First-principles data

With r2SCAN, we obtain for Na₂AgP (Cmcm, no. 63) a total magnetic moment per formula unit of 0.00 μB.

Calculations on Li₄Ni₅O₁₀ (C2/m, no. 12) with r2SCAN+U yield a total magnetic moment per formula unit of 0.00 μB.

With r2SCAN, we obtain for Na2CaCuH5 (I4/mcm) a total magnetic moment per formula unit of 0.00 μB.

Calculations on AlOBr (aluminum oxybromide) (P2₁/c, no. 14) with r2SCAN+D4 yield a total magnetic moment per formula unit of 0.00 μB.

With r2SCAN+U, we obtain for AcCr₃(BO₃)₄ (R32, no. 155) a total magnetic moment per formula unit of 3.0 μB.

Calculations on La(CN₂)F (Cmcm, no. 63) with r2SCAN+rVV10 yield a total magnetic moment per formula unit of 0.00 μB.

Calculations on MgS₂O₇ (magnesium pyrosulfate) (P1̄, no. 2) with r2SCAN yield a total magnetic moment per formula unit of 0.00 μB.

Calculations on Sc₂MnNiO₆ (P2₁/c, no. 14) with HSE06 (remark: not the ground state) yield a total magnetic moment per formula unit of 5.0 μB.

With r2SCAN, we obtain for Y₅In₂As (Amm2, no. 38) a total magnetic moment per formula unit of 0.00 μB.

Calculations on CoMnCTe (Pmn2₁, no. 31) with r2SCAN (remark: another spin order may be lower) yield a total magnetic moment per formula unit of 2.51 μB.

With LDA+U, we obtain for LiCrGe₂O₆ (C2/c, no. 15) a total magnetic moment per formula unit of 3.0 μB.

Calculations on V₂Cu₅O₆ (P1, no. 1) with r2SCAN (remark: another spin order may be lower) yield a total magnetic moment per formula unit of 3.00 μB.

With r2SCAN, we obtain for MgIr₅Be₂B₂ (Cmmm, no. 65) a total magnetic moment per formula unit of 0.00 μB.

Calculations on Tb₂CuGe₄O₁₂ (P1̄, no. 2) with PBE (remark: 4f moments left out) yield a total magnetic moment per formula unit of 0.00 μB.

Calculations on CrBO3 (R-3c) with LDA (remark: other calculations of this phase find no net moment) yield a total magnetic moment per formula unit of 3.0 μB.

Calculations on ScRhMo₂O₈ (Immm, no. 71) with r2SCAN+U yield a total magnetic moment per formula unit of 0.00 μB.